Simulation summary

Q: What does r²SCAN give for Sr2AgIn3 in Cm?
A: The enthalpy of formation is -0.53 eV/atom.

Q: What does r²SCAN+rVV10 give for Zr₂VB₄ in Immm (+2.4% biaxial strain in the (001) plane)?
A: The density of electronic states g(E) within roughly 0.2 eV on either side of the Fermi level is 0.478 states/eV per atom, the strain energy is 15.22 meV per atom and the average in-plane normal stress (+ tensile, − compressive) is 9.101 GPa.

Q: What does HSE give for the F–Be complex (F_C–Be_Si) in 4H-SiC in P6₃mc?
A: The binding energy (Be_Si′′ + F_C••• → (Be_Si–F_C)•, positive means attraction) is 4.45 eV and the binding energy (Be_Si′′ + F_C• → (Be_Si–F_C)′, positive means attraction) is 2.68 eV.

Task: estimate the r²SCAN+rVV10 result for BaCaAs in I4/mmm.
Answer: nearest-neighbour bond length d(Ca–As) 3.17 Å and nearest-neighbour bond length d(Ba–As) 3.41 Å

Task: estimate the r²SCAN result for La₂SiO₄(CO₃) in P1̄ (at 600 K).
Answer: phonon frequency below which 50% of the heat is carried 58 cm⁻¹ and phonon frequency below which 90% of the heat is carried 383 cm⁻¹

Task: estimate the r²SCAN+rVV10 result for Mn₃VSe₈ in R3̄m.
Answer: N(E_F) 0.29 per eV per atom

Task: estimate the r²SCAN+rVV10 result for R-3m RbTbSe2(0001) on Fm-3m SrO(100).
Answer: work of separation (WoS) 0.215 J m⁻², minimum distance across the interface d_min 2.91 Å and interface dipole (ID) -0.368 eV

Q: What does r²SCAN+rVV10 give for Ag4Bi3GeTe8 in R-3m?
A: The EFG V_zz (Bi) is 2.20 ×10²¹ V/m², the EFG asymmetry (Bi) is 0.18, the modulus of the bismuth nuclear quadrupole coupling e²Qq/h is 22.4 MHz, the Bi NQR frequency ν_NQR (highest line) is 3.73 MHz, the EFG V_zz (Ge) is -0.42 ×10²¹ V/m² and the EFG asymmetry (Ge) is 0.00.

Q: What does r²SCAN+rVV10 give for Sn2As2Te5 in P-3m1?
A: The enthalpy of formation is -0.10 eV/atom.

Task: estimate the r²SCAN with HSE06 band edges result for AuAl2 on AlGaAs2(110) (remark: this method failed a lab check: a barrier's change between two contacts on one III–V crystal; this method failed a lab check: a barrier's change between two nitrides or other such compounds on Si or Ge).
Answer: electron injection barrier 0.97 eV and hole injection barrier 0.77 eV

Task: estimate the r²SCAN+rVV10 and r²SCAN result for CuAlGeTe₄ in I4̄ (remark: signs depend on the cell's orientation).
Answer: piezoelectric strain constant d14 -1.1 pC/N, piezoelectric strain constant d15 4.1 pC/N, piezoelectric strain constant d31 3.5 pC/N and piezoelectric strain constant d36 -4.1 pC/N

Q: What does r²SCAN give for BaTaF₇ in P2₁/m (at 300 K)?
A: The κ_L is 0.78 W/m-K, the lattice contribution to thermal conductivity in the isotopically pure limit is 0.78 W/m-K, the lattice thermal conductivity at a grain size of 100 nm is 0.75 W/m-K, the thermal diffusivity of the lattice is 0.33 mm²/s, the constant-volume heat capacity is 2.38 MJ/(m³ K) and the mode-heat-capacity-weighted average anharmonic linewidth as a percentage of frequency is 7.9.

Task: estimate the r²SCAN result for Ca₅Pt₃ in P6₃/mcm.
Answer: N(E_F) 0.27 per eV per atom

Q: What does r²SCAN+SOC give for Cu₂BeSiTe₄ in I4̄2m (remark: The undoped crystal's own electrons and holes change the coefficient by 10 μV/K or more up to 10¹⁸ per cm³ at 300 K, up to 10¹⁹ at 600 K and up to 10²⁰ at 900 K, and the second set's often at heavier doping and lower temperature too. Those values, of which some even have their sign reversed, hang on the gap, and on giving electrons and holes the same relaxation time. r2SCAN usually makes a gap too narrow. HSE06 gives these bands a gap of 0.64 eV)?
A: The intrinsic σ/τ at 300 K is 0.039 ×10¹⁸ per Ω m s, the intrinsic σ/τ at 600 K is 0.58 ×10¹⁸ per Ω m s and the intrinsic σ/τ at 900 K is 2.0 ×10¹⁸ per Ω m s.

Q: What does r²SCAN give for Nb2Rh2GaSb in I-42d?
A: The low-frequency dielectric constant is 31.0.

Task: estimate the r²SCAN result for Sc₃Pd₄Ag in R3̄m.
Answer: theoretical bandgap energy 0.00 eV

Q: What does r²SCAN give for Zn₂NBr in Pnma?
A: The m_e*[001] is 0.24 m₀, the b-axis electron effective mass is 0.24 m₀ and the effective mass of electrons along the crystallographic a axis is 0.26 m₀.

Task: estimate the r²SCAN+SOC result for electrons in Y3Au3Sb4 in I-43d (remark: The undoped crystal's own electrons and holes change the coefficient by 10 μV/K or more up to 10¹⁸ per cm³ at 600 K and up to 10¹⁹ at 900 K, and the second set's often at heavier doping and lower temperature too. Those values hang on the gap, and on giving electrons and holes the same relaxation time. r2SCAN usually makes a gap too narrow. HSE06 gives these bands a gap of 0.86 eV).
Answer: peak relaxation-time-normalized power factor at 300 K with S at least 100 μV K⁻¹ in absolute value 12 ×10¹⁰ W/(m K² s)

Q: What does r²SCAN+rVV10 give for K₂CaZn₂Se₄ in C2/m?
A: The number of 3p electrons per potassium atom in filled states is 6.0, the normalized first moment of the occupied K 3p projected density of states about the VBM is -13.62 eV, the number of 3d electrons per zinc atom in filled states is 10, the normalized first moment of the occupied Zn 3d projected density of states about the VBM is -6.58 eV, the number of 4p electrons per selenium atom in filled states is 5.3 and the normalized first moment of the occupied Se 4p projected density of states about the VBM is -1.86 eV.

Task: estimate the r²SCAN+rVV10 result for Ge₂SiC in R3̄m (at 1.5 GPa).
Answer: V/N 17.6 Å³ per atom

Task: estimate the r²SCAN result for BaLaAg₂ in P2₁/m.
Answer: N(E_F) 0.92 per eV per atom

Task: estimate the r²SCAN+U result for CrP₃O₉ in Cc.
Answer: P_s 0.3 μC cm⁻², ferroelectric switching barrier (upper bound) 2.1 meV per atom, polar well depth ΔE per atom (upper bound) 2.1 meV per atom and total-energy difference E(nonpolar reference) − E(polar) 2.1 meV per atom

Q: What does r²SCAN give for PtCrHfO₆ in P4₂nm?
A: The site-resolved magnetic moment (Pt) is -0.04 μB and the site-resolved magnetic moment (Cr) is 1.81 μB.

Q: What does HSE give for Sr2Ca4TeSe5 in C2 (+1.12% shear strain between [100] and [010])?
A: The lowest zone-centre optic mode frequency (negative when imaginary) is 82.25 cm⁻¹.

Q: What does r²SCAN give for CsNa₂NpO₅ in Immm?
A: The number of 5p electrons per cesium atom in filled states is 5.9, the normalized first moment of the occupied Cs 5p projected density of states about the VBM is -7.05 eV, the number of 6d electrons per neptunium atom in filled states is 1.8, the normalized first moment of the occupied Np 6d projected density of states about the VBM is -3.34 eV, the number of 5f electrons per neptunium atom in filled states is 3.6 and the normalized first moment of the occupied Np 5f projected density of states about the VBM is -2.15 eV.

Q: What does r²SCAN give for Y2MgSnN in P4/mmm?
A: The yttrium 4d density of states at the Fermi energy per eV per yttrium atom is 0.68, the tin 5s density of states at the Fermi energy per eV per tin atom is 0.020, the tin 5p density of states at the Fermi energy per eV per tin atom is 0.13 and the nitrogen 2p density of states at the Fermi energy per eV per nitrogen atom is 0.093.

Task: estimate the r²SCAN result for La2In3 in Fdd2.
Answer: Im ε_inter at ħω = 3 eV 11 and Im ε_inter at ħω = 5 eV 7.3

Task: estimate the HSE result for SrPbO₂ in P4mm (remark: doubtful: it includes the strain energy of another functional's geometry).
Answer: PbO–SrO mixing energy (P4/nmm endmembers as reference) 5.862 meV per atom

Task: estimate the a dielectric-dependent hybrid+SOC result for a Ba₀.₅Pb₀.₅Zr₀.₇₅Ti₀.₂₅O₃/LaLu₀.₅Al₀.₅O₃ heterostructure, pseudomorphic on CaZrO₃(001) (remark: this method failed a lab check: barrier for electrons).
Answer: conduction band offset E_c(second layer) − E_c(first layer) 2.454 eV

Task: estimate the r²SCAN result for ScHfIr2 in P4/mmm.
Answer: elastic shear modulus 78.3 GPa, Young's modulus 206 GPa, Poisson's ratio (μ) 0.32, volumetric mass density 14.8 g/cm3, hydrostatic bulk modulus 185 GPa and universal elastic anisotropy index 0.10

Q: What does r²SCAN give for BaGeB₂S₆ in P1 (at 300 K)?
A: The single-grain lattice thermal conductivity κ_l (a axis, 100 nm grain) is 2.3 W/m-K, the b-axis lattice thermal conductivity of a single 100 nm grain is 1.9 W/m-K and the intragranular κ_lat along the c axis (grain size 100 nm) is 1.8 W/m-K.

Task: estimate the r²SCAN result for RaCuP2O7 in P-1.
Answer: magnetic moment 0.00 μB per atom